We ran RPBE harmonic vibrations on Pt3Sn/Ru/Pt(111) at −1.2% strain, 100 °C and found that its C–O stretch frequency of on-top CO is 2056 cm^-1.